H3 Na1 Si1 (Pnma) by DFT (r2SCAN) -> ΔE_f -0.10 eV atom⁻¹
B1 Ga1 P1 Sb1 (I212121) by MS-PBEl -> ΔE_f 0.02 eV atom⁻¹
Cs1 Se3 Si1 Tl1 (P-1) by r2SCAN+rVV10 -> ΔE_f -0.88 eV atom⁻¹
Bi2 Pd4 Pt1 (C2/m) by DFT (r2SCAN) -> ΔE_f -0.21 eV atom⁻¹
Ca6 Ge5 N2 (Pmmn) by DFT (r2SCAN) -> ΔE_f -0.83 eV atom⁻¹
Ag3 Cl6 Cs2 Tl1 (P4/mmm) by r2SCAN+rVV10 -> ΔE_f -1.25 eV atom⁻¹
Pb4 S1 Te3 (C2/m) by DFT (LDA) (remark: doubtful: it includes the strain energy of another functional's geometry) -> ΔE_f -0.38 eV atom⁻¹
Heusler Fe2MnSi by BLYP -> ΔE_f -0.17 eV atom⁻¹
Sr2Cu6P5 (I4/mmm) by DFT (PBEsol) -> ΔE_f -0.51 eV atom⁻¹
rock-salt SrS (Fm-3m) by HSE06+D3 -> ΔE_f -2.48 eV atom⁻¹ [experimental value: formation enthalpy -472.4 kJ/mol (298 K)]
Ca1 O2 Sr1 (R-3m), m/n superlattice, m = 1, n = 1 by MACE-MPA-0+D3(BJ) (machine-learned potential) -> ΔE_f -3.09 eV atom⁻¹
Bi4 O4 S1 Te1 (Cmmm) by hybrid DFT (HSE06) -> ΔE_f -0.83 eV atom⁻¹
Zn3SiO (Imma) by N12 (remark: doubtful: it includes the strain energy of another functional's geometry) -> ΔE_f -0.22 eV atom⁻¹
Fe5 Tl1 (P4/mmm) by DFT (PBEsol) -> ΔE_f 0.26 eV atom⁻¹
Ga1 Si1 Sn1 Sr2 (Pm) by DFT (r2SCAN) -> ΔE_f -0.55 eV atom⁻¹
Mg3VO4 (Pm-3m) by r2SCAN+U -> ΔE_f -2.80 eV atom⁻¹
Mg3As2 (C2/m) by DFT (r2SCAN) -> ΔE_f -0.76 eV atom⁻¹ [experimental value: Mg3As2 (phase not stated): formation enthalpy -440 kJ/mol (298 K, Knudsen effusion mass spectrometry)]
Ag1 In4 Zn3 Zr4 (Imm2) by DFT (PBEsol) -> ΔE_f -0.30 eV atom⁻¹
Cu1 Y2 (I4/mmm) by DFT (r2SCAN) -> ΔE_f -0.11 eV atom⁻¹
F4 H7 N1 (R3c) by r2SCAN+rVV10 -> ΔE_f -1.36 eV atom⁻¹
Ag2 Cl3 Cs1 (Immm) by DFT (LDA) -> ΔE_f -1.09 eV atom⁻¹
Cs1 N1 Si1 (P4/nmm) by DFT (r2SCAN) -> ΔE_f 0.02 eV atom⁻¹
Be3 Pt4 Ta1 (P4/mmm) by DFT (r2SCAN) -> ΔE_f -0.77 eV atom⁻¹
Fe13 Ge2 (P-1) by DFT (r2SCAN) -> ΔE_f -0.04 eV atom⁻¹